Calculated properties

We ran DFT-HSE06 on Cs2HgBr (Cmcm) and found that its unit cell volume is 849.2 Å³ and its number of formula units Z is 4.
When ThIn (Cmcm) is calculated with DFT-r2SCAN, the cell volume V (Z = 4) is 242.7 Å³.
When YMnGa (P-62m) is calculated with DFT-r2SCAN, the unit cell volume (Z = 3) is 185.2 Å³.
When Ni2Be2Si (P3m1) is calculated with DFT-r2SCAN, the conventional cell volume (5 atoms) is 52.55 Å³ and the volume per atom is 10.51 Å³.